Calculated properties

r²SCAN+U gives ahlfeldite (NiSeO<sub>3</sub>·2H<sub>2</sub>O) a hole mass (at 14° from c) of 8.8 m_e, a hole mass (along b) of 11 m_e and a hole mass (at 14° from the normal to the bc plane) of 22 m_e.
r²SCAN gives UO2(HSO4)2 [P21/c] a hole mass (along b) of 17 m_e, a hole mass (at 9° from a) of 21 m_e and a hole mass (at 9° from the normal to the ab plane) of 30 m_e.
r²SCAN+rVV10 predicts that C<sub>20</sub>H<sub>14</sub>N<sub>2</sub> [P-1] has a hole mass (at 18° from b) of 4.7 m_e and a hole mass (at 10° from [1−11]) of 16 m_e.
r²SCAN gives Li2CdCl4 [Imma] a hole mass (along c) of 1.4 m_e, a hole mass (along a) of 3.5 m_e and a hole mass (along b) of 3.7 m_e.
r²SCAN+rVV10 gives TbInSnCl<sub>6</sub> [P312] a hole mass (in the ab plane) of 1.2 m_e and a hole mass (along c) of 3.3 m_e.
r²SCAN gives LiYCl<sub>4</sub> [I4<sub>1</sub>/a] a hole mass (in the ab plane) of 7.9 m_e and a hole mass (along c) of 1.2 m_e.
r²SCAN predicts that SrCaCu2O4 [Amm2] has a hole mass (along a) of 0.32 m_e and a hole mass (along c) of 4.8 m_e.
r²SCAN+rVV10 gives Li<sub>3</sub>IBr<sub>2</sub> [Imm2] a hole mass (along a) of 0.44 m_e, a hole mass (along c) of 6.7 m_e and a hole mass (along b) of 23 m_e.